[DFT-HSE06] Mg₂CaAs₂ (P-3m1), arsenic interstitial (remark: further charges may be stable): triple donor level (+3/+2) above E_v = 0.09 eV, triple donor level (+3/+2) below E_c = 1.82 eV, double donor level (+2/+1) above E_v = 0.28 eV, double donor level (+2/+1) below E_c = 1.62 eV, transition level (+1/-1) above E_v = 0.72 eV, transition level (+1/-1) below E_c = 1.18 eV
[DFT-HSE06] tetragonal TiBaO₃, vacant barium site (remark: By its imaginary polar vibration the perfect crystal would distort at 0 K, and these numbers are for the undistorted form): double donor level (+2/+1) above E_v = 0.53 eV, double donor level (+2/+1) below E_c = 2.83 eV
[r2SCAN+rVV10 with HSE06 band edges] ordered Hg₀.₂₅Zn₀.₇₅Te (Pmn2₁), tellurium interstitial: double donor level (+2/+1) above E_v = 0.04 eV, double donor level (+2/+1) below E_c = 1.60 eV, donor level (+1/0) above E_v = 0.35 eV, donor level (+1/0) below E_c = 1.29 eV
[DFT-HSE06] h-BN, pair made of a vacant nitrogen site and a boron-on-nitrogen antisite defect (remark: B_N–v_N(-2) has rearranged away from the named sites; B_N–v_N(-3) has rearranged away from the named sites; B_N–v_N(-3) may not be converged; at or just beyond a band edge in HSE06): triple acceptor level (-2/-3) above E_v = 5.65 eV, triple acceptor level (-2/-3) below E_c = -0.09 eV